DFT results

formula, space group, theory, result
CdHgZn2Se4, Cm, r²SCAN, unit-cell volume (16 atoms) 412.9 Å³
PdTl2F6, P-3m1, SevenNet-l3i5 (machine-learned potential), cell volume (Z = 1) 154.6 Å³; volume per atom 17.18 Å³
SrAl2HfO6, P-3m1, GGA-PBE, volume of the conventional unit cell (Z = 1) 122.7 Å³
In4NP2As, R3m, GGA-PBE, "unit cell volume (hexagonal axes, 24 atoms) 599.5 Å³"